Simulation summary

RbNa2Al3Ti6N12 in P-3m1, no. 164 was studied in r2SCAN+rVV10, where its total magnetic moment per formula unit equals 0.00 μB.

Ga3AlN4 in Pm was studied in HSE06 hybrid DFT, where its net magnetic moment equals 0.00 μB per formula unit.

Within HSE06 hybrid DFT, the rubidium bismuth oxide RbBiO2 in C2/c, no. 15 is found to have a total magnetic moment of 0.00 μB per formula unit.

Within r2SCAN+U+rVV10, LiTl3MnCl6 in R-3m is found to have a total magnetic moment of 0.00 μB/formula unit.